DFT results

According to PBEsol+DMFT, VGe2 (P6222) has a largest persistent d-electron local moment in the paramagnet of 0.308 μ_B, a largest instantaneous d-shell moment m_inst of 1.910 μ_B and an effective mass enhancement of 1.306.

At the PBEsol+DMFT level, AgCo₂Ta₂ (P4/mbm) shows a largest persistent d-electron local moment in the paramagnet of 0.144 μ_B, a largest instantaneous d-shell moment m_inst of 1.437 μ_B and an effective mass enhancement of 1.189.

At the PBEsol+DMFT level, CoPtRh₂ (I-4m2) (in the unit cell of RuRh₂Pt) shows a largest persistent d-electron local moment in the paramagnet of 1.454 μ_B, a largest instantaneous d-shell moment m_inst of 1.883 μ_B and an effective mass enhancement of 2.500.

At the PBEsol+DMFT level, 1T-vanadium(IV) telluride (P-3m1) shows a largest persistent d-electron local moment in the paramagnet of 0.932 μ_B, a largest instantaneous d-shell moment m_inst of 2.118 μ_B and an effective mass enhancement of 1.893.

According to PBEsol+DMFT, the (10-10) surface of PdNi5 (P-3m1) (4.4 Å film) has a largest persistent d-electron local moment in the paramagnet of 0.876 μ_B and a largest instantaneous d-shell moment m_inst of 1.045 μ_B.

At the PBEsol+DMFT level, HfIr₄TiZn₂ (P4/mmm) shows a largest persistent d-electron local moment in the paramagnet of 0.019 μ_B, a largest instantaneous d-shell moment m_inst of 1.522 μ_B and an effective mass enhancement of 1.015.

At the PBEsol+DMFT level, CoNiAs (P-62m) shows a largest persistent d-electron local moment in the paramagnet of 0.284 μ_B, a largest instantaneous d-shell moment m_inst of 1.432 μ_B and an effective mass enhancement of 1.554.

At the PBEsol+DMFT level, F₆In₂MoNa (P4/mmm) (ordered P4/mmm structure with 33% unlike-atom pairs) shows a largest persistent d-electron local moment in the paramagnet of 2.881 μ_B and a largest instantaneous d-shell moment m_inst of 2.971 μ_B.

According to PBEsol+DMFT, CN₃VW₃ (Amm2) has a largest persistent d-electron local moment in the paramagnet of 0.149 μ_B, a largest instantaneous d-shell moment m_inst of 1.718 μ_B and an effective mass enhancement of 1.088.

At the PBEsol+DMFT level, a (0 1 0)-oriented surface of CaN₃Ti₂ (Immm) (4.1 Å thick) shows a largest persistent d-electron local moment in the paramagnet of 0.206 μ_B, a largest instantaneous d-shell moment m_inst of 1.382 μ_B and an effective mass enhancement of 1.302.

At the PBEsol+DMFT level, Mo₃Te₈V (P-6m2) shows a largest persistent d-electron local moment in the paramagnet of 0.782 μ_B and a largest instantaneous d-shell moment m_inst of 2.008 μ_B.

At the PBEsol+DMFT level, S₂Se₂VW (P-3m1) shows a largest persistent d-electron local moment in the paramagnet of 0.529 μ_B, a largest instantaneous d-shell moment m_inst of 1.845 μ_B and an effective mass enhancement of 1.520.